DFT results

- Ca2PtCu (Amm2): r2SCAN meta-GGA plasma energy 4.14 eV, Fermi-surface rms average of vF 6.74 ×10⁵ m/s, λ × ρ0 20.1 ×10⁻¹⁶ Ω m², lowest plasma frequency ωp 3.18 eV, ħω_p (max) 5.11 eV, ρλ product along the best axis 13.6 ×10⁻¹⁶ Ω m²
- hexagonal ZnS: r2SCAN meta-GGA (remark: signs depend on the cell's orientation) piezoelectric coefficient e15 -0.11 C/m², piezoelectric coefficient e31 -0.15 C/m², piezoelectric coefficient e33 0.17 C/m²
- LaRh6In5 (Cmmm): r2SCAN meta-GGA bare conduction-electron plasma energy Ep 3.33 eV, minimum unscreened plasma energy over polarizations 3.08 eV, first (lowest) plasmon energy 12.12 eV, solar absorptance at zero transmittance 47 %, visible light transmittance of a 10 nm film 23 %, width of the hyperbolic frequency range 0.00 eV
- W2NbZrGe2 (No. 99): r2SCAN meta-GGA volume 17.1 Å3/atom
- Np2H2TeS (P-3m1): r2SCAN meta-GGA volume 18.8 Å3/atom
- CuPdAs (No. 107): r2SCAN meta-GGA 450 nm reflectance 55 %, 550 nm reflectance 53 %, 633 nm reflectance 53 %, 650 nm reflectance 53 %
- Cs6I5 (No. 12): r²SCAN+rVV10 average net Bader charge per Cs atom 0.76 e, average net Bader charge per I atom -0.83 e
- Sn3AlPt4Ca2 (No. 115): r2SCAN meta-GGA plasma energy 4.60 eV, Fermi-surface rms average of vF 6.07 ×10⁵ m/s, λ × ρ0 14.6 ×10⁻¹⁶ Ω m², lowest plasma frequency ωp 2.56 eV, ħω_p (max) 5.34 eV, ρλ product along the best axis 10.9 ×10⁻¹⁶ Ω m²
- Ti3Am3MnNaO12 (No. 1): r²SCAN+U (remark: One compound that might be among its lowest competing phases, Na5Mn6Am11Ti10O48 (structure by analogy, space group P1, with 80 atoms in its primitive cell), went uncalculated, so the energy above the hull may be too low) energy above hull (E_hull) 26 meV per atom
- RhRuFeGe (No. 216): DFT-LDA (remark: without LO-TO splitting) maximum zone-center phonon frequency (no LO-TO splitting) 225 cm-1
- film of Cu(001) on YPO4(100) (zircon type): r²SCAN+rVV10 (remark: this method failed a lab check: a work of adhesion's change between two substrates) work of separation 0.80 J m⁻², Wad (capped at 2γ_metal) 0.80 J m⁻², equilibrium wetting angle θeq 127 °
- FeVZr (No. 38): r2SCAN meta-GGA ρλ along the worst axis 21.5 ×10⁻¹⁶ Ω m², degree of transport spin polarisation -34 %